Computed values

With DFT (PBEsol), we obtain for TiNiGeSi in Pmn21 a cell volume V (8 atoms) of 107.4 Å³.

With DFT (r2SCAN), we obtain for AuHfInO₅ in P1 a cell volume V of 218.9 Å³ and a number of formula units Z of 2.